Calculated properties

Calculations on Na2PdP2O7 [C2/c] (at 300 K) with DFT (r2SCAN) yield a cubic force at classical thermal amplitudes (% of harmonic) of 14, a percent of heat-carrying phonon scattering due to four-phonon processes of 18 and a percentage of lattice thermal conductivity from wave-like tunnelling of 17.